HSE06 hybrid DFT predicts that Hf substituting for Zr (next to 4 Co and 3 Ni) in Ni₃CoZr₄ (space group Pmm2) (1 in 16) (remark: doubtful: it includes the strain energy of another functional's geometry) has an energy of substitution of -0.06 eV.
PET-OMat-S (machine-learned potential) predicts that In substituting for Pt in B20 PtAl (space group P213) (1 in 16) has an energy of substitution of 2.77 eV.
r2SCAN meta-GGA gives Zn substituting for Mg in Pd₂ScMg₂ (space group P-3m1) (1 in 12) an energy of substitution of 0.18 eV.
GGA-PBEsol predicts that Hf substituting for Eu in PdEuKO₃ (space group C2/m) (1 in 6) has an energy of substitution of -1.74 eV.
HSE06 hybrid DFT predicts that Fe substituting for Mo (site 3 of 3) in WMo3Se4Te4 (space group Pmm2) (1 in 6) (remark: doubtful: it includes the strain energy of another functional's geometry) has an energy of substitution of 2.95 eV.
r2SCAN meta-GGA predicts that Pt substituting for Fe (site 1 of 3) in CoFe₇ (space group I4/mmm) (1 in 28) (remark: doubtful: it includes the strain energy of another functional's geometry) has an energy of substitution of -1.13 eV.
GGA-PBEsol gives B substituting for Si in In₂Si₂O₇ (space group C2/m) (1 in 8) an energy of substitution of 3.99 eV.
SevenNet-l3i5 (machine-learned potential) gives vanadium substituting for Mo in D019 Co₃Mo (1 in 6) an energy of substitution of -0.31 eV.